Calculated properties

When Sn$_{2}$SiGeS$_{8}$ (Pmmm) is calculated with r²SCAN, the volume of the unit cell (12 atoms) is 256.1 Å³ and the volume per atom is 21.35 Å³. When Mo$_{2}$WSSe$_{5}$ (Cm) is calculated with r2SCAN+rVV10, the unit-cell volume (18 atoms) is 365.9 Å³ and the volume per atom is 20.33 Å³. We ran r2SCAN+rVV10 on U$_{2}$Tl$_{3}$KTe$_{6}$ (C2/m) and found that its unit cell volume (24 atoms) is 871.0 Å³ and its volume per atom is 36.29 Å³. When Ti$_{2}$TaZrSi$_{4}$ (Pmmm) is calculated with r²SCAN, the unit cell volume is 125.5 Å³, the number of formula units Z is 1 and the volume per atom is 15.69 Å³. When Al$_{7}$Pt (Fmmm) is calculated with EAM (force field), the cell volume V is 502.5 Å³ and the number of formula units Z is 4. We ran PBE on TaYS$_{4}$ (C2/c) and found that its unit cell volume is 523.7 Å³ and its number of atoms in the cell is 24. We ran r²SCAN on Ag$_{3}$Rb$_{2}$P$_{2}$ (P$\bar{3}$m1) and found that its unit cell volume is 426.4 Å³ and its number of formula units Z is 2. When Sb$_{2}$Te$_{3}$ (Pnma) is calculated with r2SCAN+rVV10, the conventional cell volume is 667.4 Å³ and the number of formula units Z is 4.